Simulation summary

triclinic Ca<sub>2</sub>P<sub>2</sub>O<sub>7</sub>·2H<sub>2</sub>O, hole transport; r2SCAN + spin-orbit coupling (remark: The holes are so heavy that they may hop rather than move in bands, which the calculation assumes); Seebeck coefficient at 900 K (doping 1e+18 per cm³): 825 μV/K; Seebeck coefficient at 900 K (doping 1e+19 per cm³): 626 μV/K; Seebeck coefficient at 900 K (doping 1e+20 per cm³): 428 μV/K; Seebeck coefficient at 900 K (doping 1e+21 per cm³): 228 μV/K
Sr2Au4SnSi3 (P-4m2); r²SCAN; resistivity times mean free path along worst axis: 19.2 ×10⁻¹⁶ Ω m²
Ag3 Sn4 (001) surface (#12), 5.5 Å thick; HSE12s; work function: 4.35 eV
As2 Cs1 H2 O8 Sc1 (#14); r²SCAN; field gradient Vzz (Cs): 6.20 ×10²¹ V/m²; field gradient's asymmetry (Cs): 0.63; quadrupole coupling size (Cs): 0.514 MHz; highest NQR line (Cs): 0.105 MHz; field gradient Vzz (Sc): 1.32 ×10²¹ V/m²; field gradient's asymmetry (Sc): 0.96